First-principles data

DFT (r2SCAN) gives RaBe2H6 (C2/c) a formation energy of -0.3 eV/atom.

DFT (r2SCAN) gives Fe3Ni2CuSi12 (P4/mmm) a formation energy of -0.2 eV/atom.

r2SCAN+U gives Pu2SeF4 (R-3m) a formation energy of -3.7 eV/atom.

BLYP predicts that Y3SiN (Cmcm) (remark: doubtful: it includes the strain energy of another functional's geometry) has a formation energy of -1.0 eV/atom.

DFT (r2SCAN) gives Ca2GaGe3 (Cm) a formation energy of -0.4 eV/atom.

DFT (r2SCAN) gives CaBeTeO5 (C2/c) a formation energy of -2.2 eV/atom.

Experimentally, PrNi5 (P6/mmm) has a formation enthalpy of -161 kJ/mol (298 K, uses interpolated dissolution enthalpy for Pr, aluminium solution calorimetry). PBE+D3 predicts that PrNi5 (P6/mmm) has a formation energy of -0.2 eV/atom.

DFT (r2SCAN) predicts that Pt5CdGe (P4/mmm) has a formation energy of -0.3 eV/atom.

r2SCAN+D3(BJ)-ATM predicts that Zr3NbN4 (Pmm2) has a formation energy of -1.8 eV/atom.

MACE-MPA-0 (machine-learned potential) gives Fe3AlN4 (R3m) a formation energy of -0.3 eV/atom.

r2SCAN+rVV10 predicts that Ba2ZrTe2S2 (I4/mmm) has a formation energy of -2.0 eV/atom.

DFT (r2SCAN) gives EuAu3In3 (Pmmn) a formation energy of -0.6 eV/atom.